Calculated properties

compound  space group  system  functional  remark  E<sub>int</sub> of the pair (< 0 for attraction) [eV]
Y8SbB18  C2/c  far pair  PBEsol  doubtful  0.309
Ta3Mo3S5NSe6  -  sheet, middle pair  LDA  doubtful: it includes the strain energy of another functional's geometry  -0.371
triclinic In<sub>2</sub>Ga<sub>6</sub>AsSe<sub>7</sub>  P1, #1  close pair  PET-OMat-S+D3(BJ) (machine-learned potential)  -  -0.135
SrHf14Si9  P1  far pair  HSE06  doubtful: it includes the strain energy of another functional's geometry  0.986